Calculations on monoclinic In1 Pt5 (space group C2/m) with r2SCAN yield an elastic constant C44 of 57.8 GPa, an elastic constant C55 of 57.0 GPa, an elastic constant C66 of 60.0 GPa, an elastic constant C15 of 14.8 GPa, an elastic constant C25 of -15.5 GPa and an elastic constant C35 of -0.1 GPa. Calculations on LiLa2RuO6 (space group P21/c) with r2SCAN yield an elastic constant C46 of 4.1 GPa.